* Ti8Se3 in C2/m, #12: r2SCAN net magnetic moment 0.00 μB per atom
* CoCuMn2Se4 in P-42m, #111: mBEEF net magnetic moment 1.21 μB per atom